{"formula": "Ta on 3C-SiC(110)", "xc": "r²SCAN", "interface energy per unit area [J/m^2]": 1.77}